Calculated properties

According to r²SCAN, VAuGa (P21/m) has an orbital-resolved DOS at EF for V 3d (eV⁻¹ per V atom) of 0.42, an orbital-resolved DOS at EF for Au 5d (eV⁻¹ per Au atom) of 0.061, an orbital-resolved DOS at EF for Ga 4s (eV⁻¹ per Ga atom) of 0.024 and an orbital-resolved DOS at EF for Ga 4p (eV⁻¹ per Ga atom) of 0.22.
At the r²SCAN level, cubic Zr3Ti3N (zirconium titanium nitride) (Fd-3m) shows an orbital-resolved DOS at EF for Zr 4d (eV⁻¹ per Zr atom) of 0.62, an orbital-resolved DOS at EF for Ti 3d (eV⁻¹ per Ti atom) of 0.88 and an orbital-resolved DOS at EF for N 2p (eV⁻¹ per N atom) of 0.052.
At the r²SCAN level, monoclinic Sr3Au8In3 intermetallic (C2/m) shows an orbital-resolved DOS at EF for Sr 4d (eV⁻¹ per Sr atom) of 0.43, an orbital-resolved DOS at EF for Au 5d (eV⁻¹ per Au atom) of 0.077, an orbital-resolved DOS at EF for In 5s (eV⁻¹ per In atom) of 0.083 and an orbital-resolved DOS at EF for In 5p (eV⁻¹ per In atom) of 0.68.
At the r²SCAN level, Sr5Pd6P6 (Pmma) shows an orbital-resolved DOS at EF for Sr 4d (eV⁻¹ per Sr atom) of 0.22, an orbital-resolved DOS at EF for Pd 4d (eV⁻¹ per Pd atom) of 0.27 and an orbital-resolved DOS at EF for P 3p (eV⁻¹ per P atom) of 0.44.
According to r²SCAN, tetragonal BaZn4Sn3 intermetallic (P4/mmm) has an orbital-resolved DOS at EF for Ba 5d (eV⁻¹ per Ba atom) of 0.25, an orbital-resolved DOS at EF for Zn 3d (eV⁻¹ per Zn atom) of 0.010, an orbital-resolved DOS at EF for Sn 5s (eV⁻¹ per Sn atom) of 0.031 and an orbital-resolved DOS at EF for Sn 5p (eV⁻¹ per Sn atom) of 0.46.
At the r²SCAN level, orthorhombic Y3Ag3Al8 intermetallic (Immm) shows an orbital-resolved DOS at EF for Y 4d (eV⁻¹ per Y atom) of 0.70, an orbital-resolved DOS at EF for Ag 4d (eV⁻¹ per Ag atom) of 0.068 and an orbital-resolved DOS at EF for Al 3p (eV⁻¹ per Al atom) of 0.16.
At the r²SCAN level, Ca3Rh6As5 (Pmmn) shows an orbital-resolved DOS at EF for Ca 3d (eV⁻¹ per Ca atom) of 0.29, an orbital-resolved DOS at EF for Rh 4d (eV⁻¹ per Rh atom) of 0.70, an orbital-resolved DOS at EF for As 4s (eV⁻¹ per As atom) of 0.029 and an orbital-resolved DOS at EF for As 4p (eV⁻¹ per As atom) of 0.40.
According to r²SCAN, Sr2Mg5Al5 (Pmmm) has an orbital-resolved DOS at EF for Sr 4d (eV⁻¹ per Sr atom) of 0.43 and an orbital-resolved DOS at EF for Al 3p (eV⁻¹ per Al atom) of 0.40.
At the r²SCAN level, hexagonal Nb4AlC3 (niobium aluminum carbide) (P63/mmc) shows an orbital-resolved DOS at EF for Nb 4d (eV⁻¹ per Nb atom) of 0.45, an orbital-resolved DOS at EF for Al 3p (eV⁻¹ per Al atom) of 0.13 and an orbital-resolved DOS at EF for C 2p (eV⁻¹ per C atom) of 0.077.
At the r2SCAN+rVV10 level, Rb2PaNpTe4 (P2/m) shows an orbital-resolved DOS at EF for Pa 6d (eV⁻¹ per Pa atom) of 0.40, an orbital-resolved DOS at EF for Pa 5f (eV⁻¹ per Pa atom) of 0.99, an orbital-resolved DOS at EF for Np 6d (eV⁻¹ per Np atom) of 0.32, an orbital-resolved DOS at EF for Np 5f (eV⁻¹ per Np atom) of 0.17, an orbital-resolved DOS at EF for Te 5s (eV⁻¹ per Te atom) of 0.003 and an orbital-resolved DOS at EF for Te 5p (eV⁻¹ per Te atom) of 0.037.
At the r²SCAN level, orthorhombic TiCu3Te2S2 (Cmm2) shows an orbital-resolved DOS at EF for Cu 3d (eV⁻¹ per Cu atom) of 0.41, an orbital-resolved DOS at EF for Ti 3d (eV⁻¹ per Ti atom) of 0.36, an orbital-resolved DOS at EF for Te 5s (eV⁻¹ per Te atom) of 0.004, an orbital-resolved DOS at EF for Te 5p (eV⁻¹ per Te atom) of 0.76 and an orbital-resolved DOS at EF for S 3p (eV⁻¹ per S atom) of 0.34.
According to r2SCAN+rVV10, orthorhombic La5Sb4Te (Immm) has an orbital-resolved DOS at EF for La 5d (eV⁻¹ per La atom) of 0.40, an orbital-resolved DOS at EF for La 4f (eV⁻¹ per La atom) of 0.054, an orbital-resolved DOS at EF for Sb 5s (eV⁻¹ per Sb atom) of 0.001, an orbital-resolved DOS at EF for Sb 5p (eV⁻¹ per Sb atom) of 0.070, an orbital-resolved DOS at EF for Te 5s (eV⁻¹ per Te atom) of 0.001 and an orbital-resolved DOS at EF for Te 5p (eV⁻¹ per Te atom) of 0.037.
According to r²SCAN, monoclinic Ta5Ru6Sn intermetallic (P2/m) has an orbital-resolved DOS at EF for Ta 5d (eV⁻¹ per Ta atom) of 0.64, an orbital-resolved DOS at EF for Ru 4d (eV⁻¹ per Ru atom) of 0.42, an orbital-resolved DOS at EF for Sn 5s (eV⁻¹ per Sn atom) of 0.014 and an orbital-resolved DOS at EF for Sn 5p (eV⁻¹ per Sn atom) of 0.15.
At the r²SCAN level, cubic TaMo intermetallic (Pm-3m) shows an orbital-resolved DOS at EF for Ta 5d (eV⁻¹ per Ta atom) of 0.36 and an orbital-resolved DOS at EF for Mo 4d (eV⁻¹ per Mo atom) of 0.56.
At the r²SCAN level, tetragonal La2Ni3RuSi4 (lanthanum nickel ruthenium silicide) (P-4m2) shows an orbital-resolved DOS at EF for La 5d (eV⁻¹ per La atom) of 0.56, an orbital-resolved DOS at EF for La 4f (eV⁻¹ per La atom) of 0.056, an orbital-resolved DOS at EF for Ni 3d (eV⁻¹ per Ni atom) of 0.29, an orbital-resolved DOS at EF for Ru 4d (eV⁻¹ per Ru atom) of 0.58 and an orbital-resolved DOS at EF for Si 3p (eV⁻¹ per Si atom) of 0.26.
According to r²SCAN, Y4NiAl (F-43m) has an orbital-resolved DOS at EF for Y 4d (eV⁻¹ per Y atom) of 1.05, an orbital-resolved DOS at EF for Ni 3d (eV⁻¹ per Ni atom) of 0.39 and an orbital-resolved DOS at EF for Al 3p (eV⁻¹ per Al atom) of 0.43.